Computed values

compound, symmetry, theory, formation energy [eV/atom]
Na2ZnSnSTe3, "Cm, No. 8", HSE06 hybrid DFT, -0.66